DFT results

According to r²SCAN, Au2AgCo2Zn2 (space group C2/m, no. 12) has a unit cell volume (Z = 2) of 204.0 Å³.
According to r²SCAN, ZrCoB4 (space group Cmmm, no. 65) has a conventional cell volume of 209.3 Å³ and a number of atoms in the cell of 24.
According to PBEsol, BaRh2 (space group P4332, no. 212) has a volume of the unit cell (12 atoms) of 292.4 Å³.
According to r2SCAN+U, Ca2Cu(PO4)2 (space group P-1) has a conventional cell volume of 167.0 Å³ and a number of atoms in the cell of 13.
At the r²SCAN level, Zr5Pb3O (space group P63/mcm, no. 193) shows a volume of the unit cell (Z = 2) of 369.2 Å³.
At the r²SCAN level, WPd7 (space group I4/mmm) shows a volume of the conventional unit cell (Z = 2) of 238.4 Å³.
At the r²SCAN level, K2LaCdF8 (space group Pmmm) shows a volume of the unit cell of 196.7 Å³, a number of formula units Z of 1 and a volume per atom of 16.39 Å³.
According to SevenNet-0 (machine-learned potential), Li2CuO2 (space group Immm, no. 71) has a unit-cell volume of 101.2 Å³ and a number of atoms in the cell of 10.
According to PBEsol, Zr3Ti2Cu (space group P4/mmm) has a conventional cell volume of 111.5 Å³ and a number of atoms in the cell of 6.
At the r²SCAN level, Bi2O3 (space group P3, no. 143) shows a unit-cell volume (15 atoms) of 307.2 Å³.
According to PBEsol, InAl5PAs5 (space group Cm, no. 8) has a volume of the unit cell (Z = 2) of 558.9 Å³.
According to r²SCAN, CdHg3SSeTe2 (space group Amm2) has a unit cell volume of 502.4 Å³, a number of atoms in the cell of 16 and a volume per atom of 31.40 Å³.